With r2SCAN+rVV10 with HSE06 band edges, we obtain for a Sr atom occupying a Rb lattice site in hexagonal trirubidium antimonide (2b (0 0 0.25), allowed μi giving the lowest defect E_form) a formation energy (EF = Eg/2) of -0.05 eV.
Calculations on Ba₄GaO₈Ta (Cmmm) with GW (G0W0@r2SCAN) yield a calculated bandgap of 5.28 eV.
Calculations on AlLaTe₂ (Pm) with r2SCAN + spin-orbit coupling (remark: The undoped crystal's own electrons and holes change the coefficient by 10 μV/K or more up to 10¹⁸ per cm³ at 600 K and up to 10¹⁹ at 900 K, and the second set's often at heavier doping and lower temperature too. Those values hang on the gap, and on giving electrons and holes the same relaxation time. r2SCAN usually makes a gap too narrow. HSE06 gives these bands a gap of 0.56 eV) yield an intrinsic Seebeck coefficient along the least conductive principal axis at 300 K of 159 μV K⁻¹, an intrinsic Seebeck coefficient along the least conductive principal axis at 600 K of 24 μV K⁻¹ and an intrinsic Seebeck coefficient along the least conductive principal axis at 900 K of -1 μV K⁻¹.
Calculations on Au₂F₈Pd (P2₁/c) with r2SCAN and HSE06 yield a static relative permittivity of 4.3.
With r2SCAN+rVV10, we obtain for C₁₆H₁₀BrF₃N₂O (P1̄) a mean Bader charge on carbon atoms of 0.31 e, a mean Bader charge on hydrogen atoms of 0.09 e, a mean Bader charge on oxygen atoms of -1.20 e, a mean Bader charge on nitrogen atoms of -1.26 e, a mean Bader charge on bromine atoms of -0.06 e and a mean Bader charge on fluorine atoms of -0.68 e.
With r2SCAN+SOC, we obtain for Al₃Ir₂Pd (P4/mmm) (fixed Ir₂PdGa₃ cell) a density of states within about 0.2 eV of the Fermi energy of 0.178 states/eV per atom.
With r2SCAN+D3(BJ), we obtain for TiPtS4 (P-3m1) (on the lattice of TiPtSe4) a wavenumber of the lowest-lying optical phonon at the Brillouin zone centre (negative if imaginary) of 16.99 cm⁻¹.
Calculations on an indium(I) tetrafluoroborate(0 0 1) slab (Pnma) (top layer F, then F and In) with r2SCAN yield a filled surface-state position with respect to the VB maximum of 0.16 eV and a mean in-plane tensile surface stress of 0.2 N/m.
Calculations on Ca8Pd2Pt (Cm) with r2SCAN yield a volume of 30.8 A^3/atom.
With HSE06, we obtain for Be on C's site next to interstitial H in C (Fd-3m) (remark: shallow levels aren't counted) a highest stable charge state q_max of 0 e and a minimum stable charge of -1 e.
With r2SCAN, we obtain for Nb12RuIn3 (Pmmm) an optical dielectric constant (real part, 633 nm) of -7.5 and an absorptive part ε2 of the complex permittivity for 633 nm light of 31.
Calculations on TaWFeCoGeSi (P1) with r2SCAN yield a crystallographic density Dx of 11.03 g/cm³ and an atomisation energy per atom of 5.92 eV/atom.
With r2SCAN, we obtain for MnN₄SrTa₂ (Cmcm) a bulk modulus K of 205 GPa.
Calculations on CaCu5-type Ni₅Y with r2SCAN yield a calculated bandgap of 0.00 eV. Experimentally, it has a band gap of 0 eV (Haucke compound, a metal, no gap).
With r2SCAN with the coupling to phonons, we obtain for RuSi₂Sr (P2₁/m) a linear specific heat coefficient γel (r2SCAN, incl. any SOC correction) of 4.72 mJ/(mol K²).
Calculations on silver metasilicate (Cmc2₁) with r2SCAN+rVV10 yield a ΔHf of -1.57 eV/atom.